Simulation summary

At the LDA level, Hg4Se3S (space group P-43m) shows a V/N of 26.7 A^3/atom.